With r2SCAN+SOC, we obtain for IrPtAl2 (Cmme) a unit cell volume (16 atoms) of 227.3 Å³.
Calculations on zinc-blende HfC (F-43m) with PET-OMat-S (machine-learned potential) yield a unit cell volume (8 atoms) of 127.6 Å³.
With DFT-PBE, we obtain for Pd2Ge (P63/mmc) a cell volume (6 atoms) of 91.94 Å³.
With SevenNet-l3i5 (machine-learned potential), we obtain for BaSrGa4O8 (F-43m) a unit cell volume of 765.8 Å³ and a number of formula units Z of 4.
Calculations on RhFeSrP$_2$ (I$\bar{4}$m2) with DFT-PBEsol yield a unit-cell volume of 169.9 Å³ and a number of formula units Z of 2.
Calculations on Li4PdH4 (Cmcm) with DFT (r2SCAN) yield a cell volume (Z = 4) of 332.3 Å³ and a volume per atom of 9.230 Å³.
With AM05, we obtain for NiVSi (P6$_3$/mmc) a cell volume (6 atoms) of 70.01 Å³ and a volume per atom of 11.67 Å³.
With hybrid DFT (HSE06), we obtain for ZnSnN2 (Pmc21) a conventional cell volume (Z = 2) of 107.4 Å³.
Calculations on Au$_2$Mg$_2$Cs$_2$SeS$_3$ (Cm) with DFT-PBEsol yield a conventional cell volume (20 atoms) of 538.2 Å³ and a volume per atom of 26.91 Å³.
Calculations on RhRbS$_2$ (R$\bar{3}$m) with DFT (LDA) yield a unit cell volume (hexagonal axes, Z = 3) of 239.3 Å³ and a volume per atom of 19.94 Å³.
Calculations on Sn$_2$Au$_3$Cu$_3$ (Amm2) with PET-OMat-S (machine-learned potential) yield a volume of the unit cell (Z = 2) of 280.2 Å³.
With DFT (r2SCAN), we obtain for La3RhIn3Pb2 (P-62m) a unit-cell volume (9 atoms) of 248.9 Å³ and a volume per atom of 27.66 Å³.